orthorhombic TaNaO3 (Pnma, no. 62) by r2SCAN meta-GGA => magnetic moment per formula unit 0.00 μB
K3Ta2As (Cmcm) by r2SCAN meta-GGA => total spin moment 0.00 μB per formula unit
LuSeI (Pmmn, no. 59) by r²SCAN+D4 => net moment 0.00 μB per formula unit
ThGeSb (P4/nmm, no. 129) by r2SCAN meta-GGA => net moment 0.00 μB per formula unit
double perovskite RuNiY2O6 by PBE+U => total magnetic moment per formula unit 0.00 μB
SiSeBr2 (Pna2_1, no. 33) by r2SCAN meta-GGA => total magnetic moment per formula unit 0.00 μB
W2Mo2TiHfO18 (I4mm, no. 107) by GGA-PBEsol (remark: doubtful: two programs disagree under PBEsol; another spin order may be lower) => net moment 3.65 μB per formula unit
ClOF3 (I-4, no. 82) by r²SCAN+rVV10 => magnetic moment per formula unit 0.00 μB
MnGa4 (Im-3m) by GGA-PBE => net moment per formula unit 0.00 μB
MnRuAuAl (F-43m) by AM05 (remark: another spin order may be lower) => total spin moment 4.17 μB per formula unit
SnVNbTi (P4/nmm, no. 129) by r2SCAN meta-GGA => net moment 0.00 μB per formula unit
TcCoLaO6 (P312, no. 149) by r²SCAN+U => magnetic moment 0.00 μB per formula unit
Au2Si3Bi (Pmma, no. 51) by r2SCAN meta-GGA => magnetic moment per formula unit 0.00 μB
Ni2NpGe2 (P4/mmm, no. 123) by HSE12 => magnetic moment 0.00 μB/formula unit
VCsSe2 (I4_122, no. 98) by r²SCAN+rVV10 (remark: the magnetic order is undecided) => magnetic moment per formula unit 2.0 μB
BeLi3H5 (Fm-3m, no. 225) by r2SCAN meta-GGA => net moment 0.00 μB per formula unit
Ti3SrO4 (Immm, no. 71) by r²SCAN+U => net moment 0.00 μB/formula unit
CuAu-type PtNi by GGA-PBEsol => net moment 1.04 μB/formula unit
Pb2GeTe2Se2 (P21/m) by r²SCAN+rVV10 => net magnetic moment 0.00 μB per formula unit
Ni3PaO6 (R3) by r²SCAN+U => net moment 0.00 μB per formula unit
KHgCrCl6 (P-31c) by r²SCAN+U+rVV10 => total spin moment 0.00 μB/formula unit
MgLi2O2 (I2_12_12_1, no. 24) by r2SCAN meta-GGA => net magnetic moment per formula unit 0.00 μB
C14 Laves phase Cr2Ti by revTPSS => magnetic moment 0.00 μB per formula unit
SnTi2Ba3O9 (P-3m1, no. 164) by r²SCAN+rVV10 => total spin moment per formula unit 0.00 μB
GdCrTeO6 (P-31c) by r²SCAN+U => total spin moment per formula unit 0.00 μB
Cu4NdLa2Mg4 (Immm, no. 71) by GGA-PBEsol (remark: doubtful: the cells may be in different spin or electronic states, so their differences needn't come from the stated change; another spin order may be lower) => net magnetic moment 3.71 μB/formula unit
TiO2 (I-42d, no. 122) by r2SCAN meta-GGA => total magnetic moment per formula unit 0.00 μB
SnV2Ta (Ama2, no. 40) by r2SCAN meta-GGA => net magnetic moment per formula unit 0.93 μB
TlTi2C (R-3m, no. 166) by r2SCAN meta-GGA => total spin moment 0.00 μB/formula unit
Co2PrB2 (I4/mmm, no. 139) by r2SCAN meta-GGA (remark: 4f moments left out) => net moment per formula unit 0.00 μB
LiCdInP2 (P-4m2) by r2SCAN meta-GGA => net moment per formula unit 0.00 μB
Sc4C3 (I-43d, no. 220) by r2SCAN meta-GGA => magnetic moment 0.00 μB/formula unit